| Formula | Symmetry | Theory | Result |
|---|---|---|---|
| orthorhombic Ca2Rh2Al | Immm | r²SCAN | plasma energy 4.9 eV; root mean square Fermi speed 0.65 ×10⁶ m/s; coupling weighted logarithmic mean phonon energy 14 meV; coupling weighted root mean square phonon energy 18 meV; lambda times mean square phonon energy 88 meV²; phonon energy below which half of lambda lies 13 meV |
| orthorhombic CaLaSn2 | Amm2 | r²SCAN | plasma energy 2.5 eV; root mean square Fermi speed 0.32 ×10⁶ m/s; states of both spins at Fermi level 0.70 per eV per atom; electron phonon coupling lambda 0.46; transport electron phonon coupling 0.48; phonon energy below which half of the transport coupling lies 12 meV |
| orthorhombic dimolybdenum carbide (Mo2C) | Pnnm | r²SCAN | plasma energy (a) 7.1 eV; plasma energy (b) 5.4 eV; plasma energy (c) 5.6 eV |
| hexagonal PrRu3B2 | P6/mmm | r²SCAN | plasma energy 4.5 eV; root mean square Fermi speed 0.42 ×10⁶ m/s; states of both spins at Fermi level 0.59 per eV per atom; electron phonon coupling lambda 0.63; transport electron phonon coupling 0.69; phonon energy below which half of the transport coupling lies 16 meV |